Computed values

Q: What does r²SCAN + SOC give for hole-type charge carriers in As2 S2 Se1 [P2_1/c] (remark: The undoped crystal's own electrons and holes change the coefficient by 10 μV/K or more up to 10¹⁸ per cm³ at 900 K, and the second set's often at heavier doping and lower temperature too. Those values hang on the gap, and on giving electrons and holes the same relaxation time. r2SCAN usually makes a gap too narrow. HSE06 gives these bands a gap of 1.80 eV)?
A: The highest power factor over relaxation time (300 K) is 11 ×10¹⁰ W/(m K² s), the highest power factor over relaxation time (600 K) is 22 ×10¹⁰ W/(m K² s) and the highest power factor over relaxation time (900 K) is 30 ×10¹⁰ W/(m K² s).

Task: estimate the r²SCAN + SOC result for conduction-band electrons in GST124 [R3m] (remark: The undoped crystal's own electrons and holes change the coefficient by 10 μV/K or more up to 10¹⁹ per cm³ at 300 K, up to 10²⁰ at 600 K and up to 10²⁰ at 900 K, and the second set's often at heavier doping and lower temperature too. Those values, of which some even have their sign reversed, hang on the overlap, and on giving electrons and holes the same relaxation time. r2SCAN can close a real gap. HSE06 gives these bands no gap).
Answer: highest power factor over relaxation time (300 K) 19 ×10¹⁰ W/(m K² s), highest power factor over relaxation time (600 K) 48 ×10¹⁰ W/(m K² s) and highest power factor over relaxation time (900 K) 72 ×10¹⁰ W/(m K² s)

Task: estimate the HSE06 + SOC result for electrons in Bi2CuScS5 [Cmc21].
Answer: highest power factor over relaxation time (300 K) 8.4 ×10¹⁰ W/(m K² s), highest power factor over relaxation time (600 K) 20 ×10¹⁰ W/(m K² s) and highest power factor over relaxation time (900 K) 26 ×10¹⁰ W/(m K² s)

Q: What does r²SCAN + SOC give for hole-type charge carriers in cesium tetrabromoaluminate [Pnma]?
A: The highest power factor over relaxation time (300 K) is 6.2 ×10¹⁰ W/(m K² s), the highest power factor over relaxation time (600 K) is 8.0 ×10¹⁰ W/(m K² s) and the highest power factor over relaxation time (900 K) is 8.5 ×10¹⁰ W/(m K² s).

Task: estimate the r²SCAN + SOC result for holes in RuSi2 [Cmce] (remark: The undoped crystal's own electrons and holes change the coefficient by 10 μV/K or more up to 10¹⁸ per cm³ at 900 K, and the second set's often at heavier doping and lower temperature too. Those values hang on the gap, and on giving electrons and holes the same relaxation time. HSE06 gives these bands a gap of 1.13 eV).
Answer: highest power factor over relaxation time (300 K) 12 ×10¹⁰ W/(m K² s), highest power factor over relaxation time (600 K) 27 ×10¹⁰ W/(m K² s) and highest power factor over relaxation time (900 K) 37 ×10¹⁰ W/(m K² s)

Q: What does r²SCAN + SOC give for conduction-band electrons in O6 Se1 Sr3 [P2_1/c]?
A: The highest power factor over relaxation time (with a coefficient of at least 100 microvolt per K, 300 K) is 12 ×10¹⁰ W/(m K² s).

Q: What does r²SCAN + SOC give for hole-type charge carriers in thortveitite-type YDS?
A: The highest power factor over relaxation time (300 K) is 13 ×10¹⁰ W/(m K² s), the highest power factor over relaxation time (600 K) is 22 ×10¹⁰ W/(m K² s) and the highest power factor over relaxation time (900 K) is 24 ×10¹⁰ W/(m K² s).

Q: What does r²SCAN + SOC give for hole-type charge carriers in Bi4 Ca1 S7 [Cm] (remark: The undoped crystal's own electrons and holes change the coefficient by 10 μV/K or more up to 10¹⁹ per cm³ at 900 K, and the second set's often at heavier doping and lower temperature too. Those values, of which some even have their sign reversed, hang on the gap, and on giving electrons and holes the same relaxation time. r2SCAN usually makes a gap too narrow. HSE06 gives these bands a gap of 1.00 eV)?
A: The highest power factor over relaxation time (300 K) is 11 ×10¹⁰ W/(m K² s), the highest power factor over relaxation time (600 K) is 18 ×10¹⁰ W/(m K² s) and the highest power factor over relaxation time (900 K) is 22 ×10¹⁰ W/(m K² s).

Task: estimate the HSE06 + SOC result for hole-type charge carriers in strontium fluorosilicate [R-3m].
Answer: highest power factor over relaxation time (300 K) 8.3 ×10¹⁰ W/(m K² s), highest power factor over relaxation time (600 K) 20 ×10¹⁰ W/(m K² s) and highest power factor over relaxation time (900 K) 28 ×10¹⁰ W/(m K² s)

Q: What does HSE06 + SOC give for conduction-band electrons in B2 Ba1 Ga2 O7 [Cmcm]?
A: The highest power factor over relaxation time (300 K) is 2.8 ×10¹⁰ W/(m K² s), the highest power factor over relaxation time (600 K) is 7.6 ×10¹⁰ W/(m K² s) and the highest power factor over relaxation time (900 K) is 14 ×10¹⁰ W/(m K² s).

Q: What does r²SCAN + SOC give for hole-type charge carriers in zirconium trisulfide [P2_1/m]?
A: The highest power factor over relaxation time (300 K) is 16 ×10¹⁰ W/(m K² s), the highest power factor over relaxation time (600 K) is 37 ×10¹⁰ W/(m K² s) and the highest power factor over relaxation time (900 K) is 55 ×10¹⁰ W/(m K² s).

Q: What does HSE06 + SOC give for conduction-band electrons in zinc orthostannate [Cmmm]?
A: The highest power factor over relaxation time (300 K) is 2.0 ×10¹⁰ W/(m K² s), the highest power factor over relaxation time (600 K) is 5.6 ×10¹⁰ W/(m K² s) and the highest power factor over relaxation time (900 K) is 10 ×10¹⁰ W/(m K² s).

Task: estimate the r²SCAN + SOC result for conduction-band electrons in barium metavanadate [C222].
Answer: highest power factor over relaxation time (300 K) 9.6 ×10¹⁰ W/(m K² s), highest power factor over relaxation time (600 K) 15 ×10¹⁰ W/(m K² s) and highest power factor over relaxation time (900 K) 15 ×10¹⁰ W/(m K² s)

Q: What does HSE06 + SOC give for conduction-band electrons in Bi3 O6 Sc1 [P2_1/c]?
A: The highest power factor over relaxation time (with a coefficient of at least 100 microvolt per K, 300 K) is 2.9 ×10¹⁰ W/(m K² s).

Task: estimate the HSE06 + SOC result for conduction-band electrons in In2 S3 Si1 [P-1].
Answer: highest power factor over relaxation time (300 K) 10 ×10¹⁰ W/(m K² s), highest power factor over relaxation time (600 K) 25 ×10¹⁰ W/(m K² s) and highest power factor over relaxation time (900 K) 40 ×10¹⁰ W/(m K² s)

Task: estimate the r²SCAN + SOC result for holes in Ba2Ca2As2O [I4/mmm] (remark: The undoped crystal's own electrons and holes change the coefficient by 10 μV/K or more up to 10¹⁸ per cm³ at 900 K, and the second set's often at heavier doping and lower temperature too. Those values hang on the gap, and on giving electrons and holes the same relaxation time. r2SCAN usually makes a gap too narrow. HSE06 gives these bands a gap of 0.97 eV).
Answer: highest power factor over relaxation time (300 K) 3.3 ×10¹⁰ W/(m K² s), highest power factor over relaxation time (600 K) 9.8 ×10¹⁰ W/(m K² s) and highest power factor over relaxation time (900 K) 23 ×10¹⁰ W/(m K² s)